Computed values

| Crystal | Space group | Theory | Result |
|---|---|---|---|
| Co1 Mn1 Na1 Rb1 Se3 | #12 | r2SCAN meta-GGA | cell volume V 779.8 Å³; number of atoms in the cell 28 |
| Lu1 O6 Sb1 Sr2 | #148 | HSE06 hybrid DFT | conventional cell volume (hexagonal axes, Z = 3) 412.5 Å³ |